Cs$_{2}$BaCaZnSe$_{4}$ (Cm, monoclinic)
functional: PET-OMAD-S (machine-learned potential)
cell volume: 632.0 Å³
number of atoms in the cell: 18
volume per atom: 35.11 Å³

TbTiSi (P4/nmm, tetragonal)
functional: r²SCAN
unit-cell volume (Z = 2): 124.6 Å³